First-principles data

At the r2SCAN+rVV10 level, a hexagonal Re(0001)/tetragonal ZnF$_{2}$(101) junction (remark: this method failed a lab check: work of separation) shows a work of separation of 1.20 J m⁻².
According to r2SCAN meta-GGA, wadeite-type K$_{2}$Si$_{4}$O$_{9}$ (temp. 600 K) has a lattice contribution to the thermal conductivity of 2.8 W/m-K, a lattice thermal conductivity κ$_{l}$ in the absence of isotopic disorder of 2.8 W/m-K, a lattice contribution to the thermal conductivity with 100 nm grains of 2.6 W/m-K, a lattice contribution to the thermal diffusivity of 0.93 mm²/s, a constant-volume volumetric heat capacity ρc_v of 2.98 MJ/(m³ K) and a mode-heat-capacity-weighted average anharmonic linewidth as a percentage of frequency of 4.0.
According to r2SCAN meta-GGA, trigonal SrAgPdF$_{6}$ in P$\bar{3}$1c has a mass per unit volume of 5.13 g/cc.
At the HSE06+D3 level, orthorhombic Cs$_{2}$AgF$_{4}$ in Cmce shows a calculated bandgap energy of 2.5 eV. Experiment gives Cs2AgF4 (phase not stated) an optical gap of 2.2 eV (optical absorption).